First-principles data

compound, symmetry, theory, result
full-Heusler YPd2Pb, -, r2SCAN meta-GGA, shear elastic modulus 23.7 GPa; tensile modulus 66.2 GPa; transverse contraction ratio 0.40; theoretical density 10.6 g/cc; incompressibility K 106 GPa; A_U 0.34
tetragonal Ca5MgGa4, P4/mmm, r2SCAN meta-GGA, reflectance at 450 nm 56 %; reflectance at 550 nm 59 %; reflectance at 633 nm 68 %; reflectance at 650 nm 70 %